Calculated properties

[DFT (PBEsol)] orthorhombic Mn₅FeC₂ (Pmn2₁): unit cell volume (Z = 2) = 140.6 Å³, volume per atom = 8.787 Å³